Computed values

Formula	Symmetry	Functional	Direction-averaged hole mass [m0]
Li₂BeGeS₄	I4̄, No. 82	r2SCAN, averaged at 300 K, over all directions	0.87
Mg15ZnS16	Cmm2	r2SCAN, averaged at 300 K, over all directions	2.11
Ag₂SiP₂	I4̄2d, No. 122	r2SCAN, without spin-orbit coupling, averaged at 300 K, over all directions	0.28
LiI	P6₃mc, No. 186	r2SCAN+rVV10, averaged at 300 K	1.93
LuRhO3	Pnma	r2SCAN, averaged at 300 K, over all directions	3.18